DFT results

Within r2SCAN+U+rVV10, FeTa<sub>3</sub>O<sub>6</sub>F<sub>6</sub> (space group P2<sub>1</sub>/c) is found to have a unit-cell volume (Z = 2) of 439.4 Å³.

Within DFT (r2SCAN), Mg<sub>12</sub>Pd<sub>5</sub>Ga<sub>2</sub> (space group C2/m) is found to have a unit cell volume of 708.7 Å³, a number of atoms in the cell of 38 and a volume per atom of 18.65 Å³.

RhPtGe2 (space group Pmn21) was studied in DFT (r2SCAN), where its unit-cell volume (Z = 2) equals 125.8 Å³.

Within DFT (r2SCAN), cubic sodium tetraselenophosphate is found to have a cell volume V (16 atoms) of 390.8 Å³.

Within DFT (r2SCAN), Zn4B6O12S (space group I-43m) is found to have a conventional cell volume of 443.0 Å³ and a number of formula units Z of 2.

Within SevenNet-l3i5 (machine-learned potential), Ti2PtNiAl2 (space group P-6m2) is found to have a cell volume V of 89.22 Å³ and a number of formula units Z of 1.

NbCoSn half-Heusler was studied in DFT (r2SCAN), where its cell volume (12 atoms) equals 208.6 Å³.

Within r2SCAN+U, Na<sub>4</sub>CrO<sub>4</sub> (space group P-1) is found to have a volume of the unit cell of 242.6 Å³ and a number of formula units Z of 2.